Calculated properties

At the r²SCAN level, half-Heusler YNiBi in F-43m, No. 216 shows a bandgap pressure coefficient α<sub>P</sub> of 3.8 meV/GPa, a calculated dE_g/d ln V of -0.33 eV, a calculated logarithmic volume derivative of the minimum direct bandgap of -8.27 eV and a hydrostatic bulk modulus of 87.6 GPa. According to PBEsol+DMFT, Hf<sub>4</sub>CoSi in I422, No. 97 has a highest long-lived on-site d-electron moment in the paramagnetic (PM) phase of 0.209 μ_B, a largest instantaneous d-electron local moment of 1.454 μ_B and a quasiparticle mass enhancement of 1.102. According to HSE06 + SOC, electrons in InGa2AlS6 in C2/c has a thermoelectric power at 300 K and a carrier density of 1e+18 cm⁻³ of -302 μV K⁻¹, a thermoelectric power at 300 K and a carrier density of 1e+19 cm⁻³ of -145 μV K⁻¹, a thermoelectric power at 300 K and a carrier density of 1e+20 cm⁻³ of -70 μV K⁻¹ and a thermoelectric power at 300 K and a carrier density of 1e+21 cm⁻³ of -31 μV K⁻¹. At the r2SCAN + SOC level, CuMnSnSe<sub>4</sub> in Imma, No. 74 shows a MAE per unit volume of 0.61 MJ/m³, a magneto-crystalline anisotropy energy E<sub>MCA</sub> of 0.60 meV per magnetic atom, a magnetic anisotropy field H<sub>K</sub> of 5.3 T, a magnetic hardness parameter of 3.01, a theoretical limit of the magnetic energy product (BH)_max of 17 kJ/m³ and a spin magnetisation of 0.29 T. According to r2SCAN+rVV10, C<sub>10</sub>H<sub>6</sub>BrN<sub>3</sub>S in P-1, No. 2 has an E(VB) − E(VB−1) of 0.08 eV. At the MS-B86bl level, Ti<sub>6</sub>Tl<sub>2</sub>O in Fm-3m, No. 225 shows an E<sub>form</sub> of -0.64 eV atom⁻¹. According to r2SCAN+rVV10, CoRhSe4 in P2/m has an elastic constant C<sub>46</sub> of -8.4 GPa. According to r²SCAN, FeRh<sub>3</sub>Al<sub>2</sub> in P4/mmm, No. 123 has a shear modulus G of 106 GPa, an E-modulus of 273 GPa, a Poisson ratio of 0.29, a density of 8.73 g/cm^3, a hydrostatic bulk modulus of 216 GPa and a universal anisotropic index of 0.20. At the r²SCAN level, CuGaAl in P4/nmm, No. 129 shows a L* value of 77, a CIELAB a* of -1, a yellowness (b*) of -18 and a colour coordinate C* (CIELAB) of 18. According to PBEsol+DMFT, 2H-NbS<sub>2</sub> (uniaxial strain ε = -0.75% along [1-100]) has a highest long-lived on-site d-electron moment in the paramagnetic (PM) phase of 0.239 μ_B, a largest instantaneous d-electron local moment of 1.691 μ_B and a quasiparticle mass enhancement of 1.164. At the r²SCAN level, PbSb<sub>2</sub>O<sub>6</sub> in P-31m, No. 162 shows an E<sub>form</sub> of -1.55 eV atom⁻¹. At the r2SCAN+D3(BJ) level, TiSnPtS<sub>6</sub> in R3, No. 146 (at 4 gigapascals) shows a ΔV/V<sub>0</sub> of -8.860 %. According to r2SCAN+rVV10, Rb<sub>3</sub>K<sub>3</sub>HgBr<sub>8</sub> in R-3m, No. 166 has a m*<sub>DOS</sub> (electrons) of 0.73 m0, a N<sub>c</sub> at 300 K of 1.6e+19 per cm³, a ΔE to next CB of 2.48 eV, an effective hole mass of 9.7 m0, a m*<sub>DOS</sub>,h of 13 m0 and an effective density of states in the valence band at 300 K of 1.1e+21 per cm³. According to r²SCAN, Hf<sub>2</sub>RhAs in P2<sub>1</sub>/m, No. 11 has a cell volume per atom of 18.4 Å^3/atom. According to r2SCAN+rVV10, rhombohedral Ba<sub>2</sub>NF(0001) covered by MAX-phase Ti<sub>2</sub>AlN(0001) (remark: this method failed a lab check: work of separation) has an ideal work of separation (W<sub>sep</sub>) of 1.65 J/m^2. At the r2SCAN with HSE06 band edges level, a Zr<sub>3</sub>Co/zinc oxide (10-10) Schottky contact (remark: this method failed its lab check) shows an n-SBH of -0.27 eV and a p-SBH of 2.77 eV.